formula, space group, method, result
VWN₂, "Imm2, no. 44", MACE-MPA-0 (machine-learned potential), unit-cell volume (Z = 2) 75.16 Å³; volume per atom 9.395 Å³
stannite-type Ag₂ZnSnS₄, -, SevenNet-0 (machine-learned potential), unit cell volume 378.6 Å³; number of formula units Z 2; volume per atom 23.67 Å³
MoS₂, "P31m, no. 157", GGA-PBE, unit cell volume 187.6 Å³; number of formula units Z 3
NbNiSn, "F4̄3m, no. 216", r²SCAN, unit-cell volume (12 atoms) 213.1 Å³
ZrHfO4, Cmmm, SevenNet-l3i5 (machine-learned potential), volume of the unit cell 156.4 Å³; number of atoms in the cell 12
Zn₂Co₃IrS₈, "P4̄3m, no. 215", r²SCAN, cell volume 910.6 Å³; number of atoms in the cell 56; volume per atom 16.26 Å³
Mo₆W₅Ru, "Immm, no. 71", GGA-PBEsol, unit cell volume 368.8 Å³; number of atoms in the cell 24; volume per atom 15.37 Å³
K₂Mn₃(HPO₃)₄, "R3̄m, no. 166", r2SCAN+U, conventional cell volume (hexagonal axes) 905.2 Å³; number of atoms in the cell 75
baghdadite (Ca₃ZrSi₂O₉), -, GGA-PBE, cell volume V 804.0 Å³; number of formula units Z 4
MgSc, "P4/mmm, no. 123", LDA, conventional cell volume (2 atoms) 43.43 Å³
Ag₃PSe₄, "Pmn2₁, no. 31", AM05, volume of the conventional unit cell 377.0 Å³; number of formula units Z 2; volume per atom 23.56 Å³
LiTiCo₄Si₂, "P4/mmm, no. 123", PET-OMat-S (machine-learned potential), unit cell volume (8 atoms) 88.18 Å³; volume per atom 11.02 Å³
Bi₂Ga₄O₉, "Pbam, no. 55", r2SCAN+rVV10, volume of the unit cell (30 atoms) 385.5 Å³
AgHgInSe₃, "C222₁, no. 20", r2SCAN+rVV10, volume of the conventional unit cell (24 atoms) 656.4 Å³; volume per atom 27.35 Å³
Mn₂TiO₅, "C2/c, no. 15", HSE, cell volume V (32 atoms) 337.9 Å³; volume per atom 10.56 Å³
K₂Fe₄GeO₉, "C2, no. 5", PBE+U, unit-cell volume 521.9 Å³; number of atoms in the cell 32